Computed values

compound & functional & calculated min. direct gap [eV] & observed \\
\hline
CdTe & HSE06 & 1.542 & band gap = 1.45 eV (bulk) \\